With vdW-DF, we obtain for rhombohedral Na2LiRhCl6 (space group R3) (+1.6% uniaxial strain along [0001], other dimensions held) a calculated min. direct gap of 1.756 eV.
With LDA (VWN), we obtain for rhombohedral ScAgSe2 (space group R3m) (+1.5% uniaxial strain along [0001]) a calculated min. direct gap of 1.078 eV.
Calculations on CuAgC4N6 (space group Amm2) (-1% biaxial strain in the (001) plane) with DFT-LDA yield a calculated min. direct gap of 2.514 eV.
Calculations on rhombohedral Al3B2P3As2 (space group R3m) (-0.75% biaxial strain in the (0001) plane) with DFT (PBEsol) yield a calculated min. direct gap of 0.534 eV.
With B3PW91, we obtain for rhombohedral TlS3Cl (space group R3m) a calculated min. direct gap of 3.321 eV.
Calculations on monoclinic ordered Cd0.2Zn0.8O (space group C2/m) with DD-RSH-CAM yield a calculated min. direct gap of 3.638 eV.
With DD-RSH-CAM, we obtain for 8H-zinc sulphide (space group P63mc) (+1.6% biaxial strain in the (11-20) plane) a calculated min. direct gap of 3.855 eV. Measurements on unstrained ZnS (8H, P63mc) find a band gap of 3.83 eV.
Calculations on MgCd2Sn2O5 (space group Cm) with hybrid DFT (HSE06) yield a calculated min. direct gap of 2.251 eV.
Calculations on trigonal ordered Ga0.5Al0.5N (space group P3m1) (at 12 GPa) with HSE06@PBE yield a calculated min. direct gap of 4.700 eV.
With hybrid DFT (HSE06), we obtain for orthorhombic tin(II) telluride (SnTe) (space group Pnma) a calculated min. direct gap of 0.992 eV. When SnTe (NaCl type, Fm-3m) is measured, the band gap is 0.18 eV (300 K).
Calculations on tetragonal Cs2SCl4Br2 (space group I4/mmm) with DFT (PBEsol) yield a calculated min. direct gap of 2.155 eV.
Calculations on tetragonal ordered In0.6Al0.4Sb(100) (space group I-4m2) (9.0 Å film) with HSE12s yield a calculated min. direct gap of 1.338 eV.